DFT results

PBEsol run on YSc2InN4 [I-4m2] finished: unit cell volume = 197.9 Å³, number of atoms in the cell = 16
AM05 run on Ba2SrCd2 [P-3m1] finished: volume of the unit cell = 205.5 Å³, number of atoms in the cell = 5, volume per atom = 41.11 Å³
PET-OMat-S (machine-learned potential) run on MgHg4S5 [I-4m2] finished: unit cell volume (20 atoms) = 522.6 Å³
CHGNet 0.3.0 (machine-learned potential) run on double perovskite Ba2ScNbO6 [Fm-3m] finished: unit cell volume = 579.0 Å³, number of formula units Z = 4
r2SCANh run on Bi2BeO4 [Fddd] finished: cell volume (Z = 8) = 754.3 Å³
rev-vdW-DF2 run on α-SnO [P4/nmm] finished: unit cell volume = 71.65 Å³, number of formula units Z = 2, volume per atom = 17.91 Å³
r²SCAN run on Y3Rh8Cu [R3m] finished: volume of the conventional unit cell (hexagonal axes, Z = 3) = 610.6 Å³
PBEsol run on Cd5Zn3SSe7 [R3m] finished: unit-cell volume (hexagonal axes) = 1227 Å³, number of formula units Z = 3, volume per atom = 25.55 Å³